Compound	Space group	System	Theory	Wire-grid polarizer extinction ratio at 248 nm [dB]	Transmission of the wire grid at 248 nm [%]
VTi<sub>2</sub>O<sub>4</sub>	No. 43	-	Meep, on r²SCAN+U with the gap of HSE06	10.0	67
Ti3NbO7N	Cm	gap: HSE06, wavelength: 248, period: 100, width: 30, height: 150	Meep, on r²SCAN with the gap of HSE06	42.0	39
Ta<sub>4</sub>C<sub>3</sub>S<sub>2</sub>	No. 164	-	Meep, on r²SCAN+D4	39.7	43
Ta<sub>4</sub>TiN<sub>6</sub>	No. 182	gap: HSE06, wavelength: 248, period: 100, width: 30, height: 180	Meep, on r²SCAN	58.9	34